trigonal La2O3 (0001) covered by trigonal Ti3O (0001) by r²SCAN+rVV10 (remark: this method failed a lab check: work of separation) -> work of separation 2.18 J/m²